DFT results

We ran r²SCAN with spin–orbit coupling on VWFe2 (P4/mmm, tetragonal) and found that its m_orb(Fe) for M ∥ c is 0.082 Bohr magnetons and its orbital moment μL of Fe for spins parallel to the a axis is 0.084 Bohr magnetons.
We ran r²SCAN with spin–orbit coupling on Ti4CoGa3 (P4/mmm, tetragonal) and found that its m_orb(Co) for M ∥ c is 0.041 Bohr magnetons and its orbital moment μL of Co for spins parallel to the a axis is 0.038 Bohr magnetons.
We ran r²SCAN with spin–orbit coupling on Co5NiAl6 (Cmmm, orthorhombic) and found that its orbital moment μL of Ni for b-axis magnetisation is 0.003 Bohr magnetons and its orbital moment μL of Ni for spins parallel to the a axis is 0.003 Bohr magnetons.
When ScMg2Co (P4mm, tetragonal) is calculated with r²SCAN with spin–orbit coupling, the m_orb(Co) for M ∥ c is 0.042 Bohr magnetons, the orbital moment μL of Sc for spins parallel to the a axis is -0.005 Bohr magnetons and the orbital moment μL of Co for spins parallel to the a axis is 0.051 Bohr magnetons.